Calculated properties

## NdScSb (I4/mmm)
HSE06 results
remark: other calculations of this phase find no net moment
total spin moment: 4.89 μB per formula unit

## Ac2BiNiO6 (No. 12)
r2SCAN+U results
total spin moment: 1.13 μB per formula unit

## KPa2As3 (No. 164)
PBE results
total spin moment: 0.00 μB per formula unit

## c-In2O3
r2SCAN results
total spin moment: 0.00 μB per formula unit

## GdPtAu4 (No. 160)
r2SCAN results
total spin moment: 7.25 μB per formula unit

## Sc2Rh5BeB2 (No. 127)
PBE results
total spin moment: 0.00 μB per formula unit

## TiFeCoSn (No. 216)
PBEsol+SOC results
remark: other calculations of this phase find no net moment
total spin moment: 1.03 μB per formula unit

## Ba2MnTeO6 (No. 139)
HSE06 results
remark: not the ground state
total spin moment: 5.0 μB per formula unit